DFT results

compound, space group, system, theory, remark, me* [m_0]
HgMn3O7, R-3, -, r2SCAN+U, -, 1.90
LiS, P63/mmc, +1.5% biaxial strain in the (0001) plane, vdW-DF3-opt1, -, 0.54
ordered AgAl0.5Ga0.5S2, P3m1, "m/n superlattice, m = 2, n = 2", DFT-PBEsol, -, 0.40
FrZnCmSe3, Cmcm, -, r2SCAN+rVV10, -, 0.45
BaScGeF, P4/nmm, -, DFT-PBEsol, -, 2.31
Rb2BaSnI6, R3, -, DFT-HSE06, -, 0.67
ordered Ca0.5Ba0.5TiO3, P4mm, -, r2SCAN+rVV10, doubtful, 0.64
LiSbSe2, Fd-3m, carriers: both, "HSE06 with spin-orbit coupling where it matters, over all directions", -, 0.31
IrSbP, P21/c, -, DFT-r2SCAN, -, 1.40
Mg2CdZnO4, I-42m, -, DFT-r2SCAN, -, 0.27
Sn(SH)I, C2/m, -, r2SCAN+rVV10, -, 0.39
Ga2SeTeS, Cc, -, DFT-r2SCAN, -, 0.19
InTiSnCl6, C2, -, r2SCAN+U+rVV10, -, 8.60
C28H18N4O2, P-1, -, r2SCAN+rVV10, -, 1.70
KAuAl2O4, P-6m2, "m/n superlattice, m = 1, n = 1", DFT-r2SCAN, -, 0.95
CsIF8, P4/nmm, -, DFT-r2SCAN, -, 1.40
ZnBr2, I41/acd, -, r2SCAN+rVV10, -, 0.34
AuNpO5, C2/m, -, DFT-r2SCAN, -, 15.00
AgAuCl6, C2/m, -, r2SCAN+rVV10, -, 0.65
Mg(VO)4(PO4)4, P1, -, r2SCAN+U, -, 3.00
Y2Si2Se7, C2/m, -, DFT (LDA), doubtful: the gap is so narrow that the bands may be inverted, 0.30
K2RhBr5, Cmcm, -, r2SCAN+rVV10, -, 0.98
LaSeCl, Pnma, -, r2SCAN+rVV10, -, 0.66
Ca2MnS3, Pnma, -, DFT-r2SCAN, -, 0.79
RbAcVS4, P21/m, -, r2SCAN+rVV10, -, 18.00
CuC2N3, Cmcm, sheared by +2.4% between the [001] and [100] axes, r2SCAN+D3(BJ), -, 0.37
ordered Mg0.2Zn0.8S0.6Se0.4, R3m, -, DFT-PBEsol, -, 0.15
PbZn3Te4, I-42m, -, DFT-PBEsol, -, 0.20
Cs2Hg2MnCl4, I4/mmm, -, r2SCAN+rVV10, -, 0.45
Sn3CdSSe3, R3m, -, DFT-HSE06, -, 0.23
LiAgIn2S4, I-4, -, DFT-PBEsol, -, 0.18
K8OI3Br3, R-3m, -, r2SCAN+rVV10, -, 0.48